Simulation summary

We ran DFT (PBEsol) on wurtzite MgS and found that its cell volume V (4 atoms) is 90.04 Å³. We ran DFT (r2SCAN) on MgTi$_{2}$Ir$_{2}$ [P4/mbm, no. 127] and found that its cell volume V is 163.4 Å³, its number of formula units Z is 2 and its volume per atom is 16.34 Å³. We ran DFT (r2SCAN) on Lu$_{5}$Ir$_{4}$Ge$_{10}$ [P4/mbm, no. 127] and found that its cell volume V is 702.6 Å³ and its number of atoms in the cell is 38. When rock-salt AgBr [Fm-3m] is calculated with DFT (PBEsol), the cell volume V is 182.6 Å³ and the number of formula units Z is 4.